{"formula": "YSiB", "sg": "P-6m2", "xc": "DFT (r2SCAN)", "unit cell volume [Å³]": 45.24, "number of atoms in the cell": 3}